Calculated properties

mercuric telluride (space group F-43m) was studied in r2SCAN+D3, where its volume of the conventional unit cell equals 278.6 Å³ and its number of formula units Z equals 4.